Calculated properties

In3GaAlAs2Sb3 (Cm) by r2SCAN meta-GGA → unit cell volume 596.7 Å³, number of atoms in the cell 20, volume per atom 29.84 Å³
indium monosulfide (InS) (#139) by rev-vdW-DF2 → unit cell volume (Z = 4) 179.6 Å³
Fe₃GeO₆ (#1) by r²SCAN+U → unit cell volume (10 atoms) 101.1 Å³
CuNiCo₂ (#139) by EAM (force field) → unit cell volume 89.83 Å³, number of formula units Z 2
GaMo₆As (#200) by GGA-PBE → unit cell volume 121.7 Å³, number of formula units Z 1
Sn₂CuAg (#58) by RPBE → unit cell volume 179.2 Å³, number of atoms in the cell 8
ScClI₂ (#12) by rVV10 → unit cell volume (Z = 4) 566.4 Å³
Al₈P₄Sb₃As (#160) by PET-OMAD-S (machine-learned potential) → unit cell volume (hexagonal axes, 48 atoms) 1140 Å³
post-perovskite sodium nickel fluoride by r2SCAN meta-GGA → unit cell volume 218.4 Å³, number of formula units Z 4
Bi₃Ni₃Hf₃Sb (#161) by r²SCAN+rVV10 → unit cell volume (hexagonal axes, Z = 6) 1159 Å³
IrCo₃Si₄ (#146) by GGA-PBE → unit cell volume (hexagonal axes, Z = 3) 279.2 Å³
YScO₃ (#156) by GGA-PBE → unit cell volume (Z = 1) 62.89 Å³, volume per atom 12.58 Å³
Pd3InSn2 (P4mm) by r²SCAN+rVV10 → unit cell volume 111.9 Å³, number of atoms in the cell 6, volume per atom 18.66 Å³
Nb₃As (#223) by HSE06 hybrid DFT → unit cell volume (Z = 2) 132.5 Å³
Ru3B4 (P63/mmc) by revTPSS → unit cell volume (Z = 2) 132.2 Å³, volume per atom 9.440 Å³
BeH₅B (#24) by GGA-PBE → unit cell volume (Z = 4) 248.4 Å³
NbTaNa₂O₆ (#146) by GGA-PBE → unit cell volume (hexagonal axes, 30 atoms) 368.3 Å³, volume per atom 12.28 Å³
Pd₄Ca₃Sr (#123) by GGA-PBEsol → unit cell volume 174.5 Å³, number of formula units Z 1
C₄H₇NO₅ (#19) by r²SCAN+rVV10 → unit cell volume 542.6 Å³, number of atoms in the cell 68
beta-potassium hexafluoroaluminate (#87) by PBE+D3 → unit cell volume 1549 Å³, number of atoms in the cell 100, volume per atom 15.49 Å³
Al₈Ag₂Ni₃Rh₃ (#123) by HSE06 hybrid DFT → unit cell volume (Z = 1) 214.9 Å³
vanadium diiodide (VI₂) (#164) by PET-OMat-S+D3(BJ) (machine-learned potential) → unit cell volume (3 atoms) 91.78 Å³
MnMgTe₂ (#164) by PET-OMat-S (machine-learned potential) (remark: not the ground state) → unit cell volume 103.2 Å³, number of atoms in the cell 4, volume per atom 25.80 Å³
Be₈Zn₃SiTe₁₂ (#1) by r²SCANh → unit cell volume (24 atoms) 594.5 Å³, volume per atom 24.77 Å³
K2B4O7 (P-1) by BEEF-vdW → unit cell volume 650.5 Å³, number of atoms in the cell 52
SrInF6 (Fm-3m) by r2SCAN meta-GGA → unit cell volume (32 atoms) 717.3 Å³, volume per atom 22.42 Å³
CaMgV4O10 (Amm2) by HSE06 hybrid DFT → unit cell volume 430.1 Å³, number of formula units Z 2
Mo₆PuS₈ (#148) by r2SCAN meta-GGA → unit cell volume (hexagonal axes, 45 atoms) 826.2 Å³, volume per atom 18.36 Å³
AuCuMn₂Zr₁₂ (#65) by r2SCAN meta-GGA → unit cell volume 647.7 Å³, number of formula units Z 2
Li5TaSe5 (C2/m) by LAK → unit cell volume (Z = 2) 485.5 Å³
SnMg₂SiN₄ (#82) by MACE-MPA-0 (machine-learned potential) → unit cell volume 201.8 Å³, number of atoms in the cell 16
2H-SnS2 (P-3m1) by PET-OMat-S+D3(BJ) (machine-learned potential) → unit cell volume 67.83 Å³, number of atoms in the cell 3